{"compound": "TlSe-type InTlTe2", "method": "HSE06 hybrid DFT", "unit-cell volume [Å³]": 544.2, "number of atoms in the cell": 16}
{"compound": "FeBa3N3", "space_group": "No. 176", "method": "r2SCAN meta-GGA", "unit-cell volume [Å³]": 316.0, "number of atoms in the cell": 14}
{"compound": "Ru2V3", "space_group": "No. 123", "method": "r2SCAN meta-GGA", "unit-cell volume [Å³]": 132.5, "number of formula units Z": 2, "volume per atom [Å³]": 13.25}
{"compound": "Mn2HfB4", "space_group": "No. 71", "method": "r2SCAN meta-GGA", "unit-cell volume (Z = 2) [Å³]": 129.1}
{"compound": "MoO", "space_group": "P-1", "method": "r2SCAN meta-GGA", "unit-cell volume (80 atoms) [Å³]": 964.8}
{"compound": "zinc-blende GaP", "space_group": "F-43m", "method": "DFT (PBE)", "unit-cell volume (8 atoms) [Å³]": 166.9}
{"compound": "Ti4ZnCaO8", "space_group": "No. 38", "method": "r2SCAN+D3(BJ)", "unit-cell volume [Å³]": 283.6, "number of formula units Z": 2}
{"compound": "CoMgO3", "space_group": "No. 2", "method": "r2SCAN+U", "unit-cell volume (10 atoms) [Å³]": 93.70}
{"compound": "AgNbHf", "space_group": "No. 107", "method": "DFT (PBEsol)", "unit-cell volume (6 atoms) [Å³]": 109.9}
{"compound": "zinc blende MgS", "method": "SCAN", "unit-cell volume [Å³]": 179.6, "number of formula units Z": 4, "volume per atom [Å³]": 22.45}
{"compound": "B1 AlP", "method": "GFN1-xTB (tight binding)", "unit-cell volume [Å³]": 138.9, "number of atoms in the cell": 8}
{"compound": "Bi10Se3", "space_group": "No. 166", "method": "rev-vdW-DF2", "unit-cell volume (hexagonal axes, Z = 3) [Å³]": 1287, "volume per atom [Å³]": 33.00}